Simulation summary

According to PBEsol+DMFT, Ti2TaV3C4 in P-3m1 has a Sommerfeld coefficient γ of 23.99 mJ/(mol K²). According to DFT (r2SCAN), tetragonal Ca2MnNi4As3 in No. 115 has an energy above the hull (EAH) of 57 meV atom⁻¹, an atomization energy per atom of 4.12 eV/atom, a Fermi-level density of states of 0.54 per eV per atom, a bare electronic specific heat coefficient γ of 12.8 mJ/(mol K²) and a crystallographic density D_x of 6.19 g/cm^3. According to DFT (r2SCAN), tetragonal La2MgZn4Si3 in No. 115 has an energy above the hull (EAH) of 66 meV atom⁻¹, an atomization energy per atom of 3.40 eV/atom, a Fermi-level density of states of 0.21 per eV per atom, a bare electronic specific heat coefficient γ of 5.0 mJ/(mol K²) and a crystallographic density D_x of 5.60 g/cm^3. At the DFT (r2SCAN) level, M-fergusonite lutetium orthoniobate (LuNbO4) shows a phonon entropy S_ph(50 K) of 7.8 J/(mol K), a phonon entropy S_ph(100 K) of 30.6 J/(mol K), a phonon entropy S_ph(200 K) of 78.6 J/(mol K), a phonon entropy S_ph(298 K) of 119.4 J/(mol K), a phonon entropy S_ph(600 K) of 208.2 J/(mol K) and a phonon entropy S_ph(1000 K) of 280.8 J/(mol K).